DFT results

According to DFT-r2SCAN, Ga1 In2 Rh2 in Immm has a nearest neighbours (Rh–Ga) of 2.44 Å and a nearest neighbours (Rh–In) of 2.82 Å.

According to DFT-PBEsol, Al2 N1 Ti2 in R-3m has a volume of 14 Å³ per atom.

At the DFT-r2SCAN level, Au1 Hf2 Zr1 in P4/mmm shows a nearest neighbours (Hf–Au) of 2.96 Å and a nearest neighbours (Hf–Zr) of 3.14 Å.

At the DFT-r2SCAN level, SrNiRhSi2 in I-4m2 shows a mean Bader charge (Sr) of 1.37 e, a mean Bader charge (Ni) of -0.35 e, a mean Bader charge (Rh) of -1.18 e and a mean Bader charge (Si) of 0.08 e.

At the DFT-r2SCAN level, Pd1 Zn6 Zr2 in P-3m1 shows a mean Bader charge (Zr) of 1.43 e, a mean Bader charge (Pd) of -0.94 e and a mean Bader charge (Zn) of -0.32 e.

At the DFT-r2SCAN level, In3 O2 Y6 in I4/mmm shows a volume of 25 Å³ per atom.

According to DFT-r2SCAN, Au2 Th1 in P6/mmm has a resistivity rise at 300 K of 0.34 % per K, a resistivity at 77 K of 4.9 μΩ cm, a resistivity of 8nm wire along best of three axes at 300 K of 33 μΩ cm, a current weighted mean free path at 300 K of 8.0 nm, a Drude lifetime at 300 K of 11 fs and an electronic thermal conductivity by Wiedemann Franz at 300 K of 34 W/(m K).

At the r2SCAN+rVV10 level, a (101) slab of Ba1 O3 Zr1 in Imma shows a surface energy of 1.4 J/m².